{"compound": "Ba3PCl3", "space_group": "Pm-3m", "method": "r2SCAN+rVV10, harmonic", "max. phonon freq. (r2SCAN) [1/cm]": 245, "r2SCAN phonon entropy Sph(298 K) [J/(mol K)]": 305.9, "frequency of the leading phonon instability in r²SCAN (negative, 0 if no mode is unstable) [1/cm]": 0, "r2SCAN rms vibrational amplitude of Ba per Cartesian direction at 0 K [Å]": 0.0418, "Ba phonon band center from r2SCAN [1/cm]": 85, "r²SCAN average force constant of barium [N/m]": 69}